r²SCAN predicts that Al28Ta3O45 [P321, No. 150] has a strain at the best simple match to SrTiO3(111) that keeps its symmetry of 0.1 %.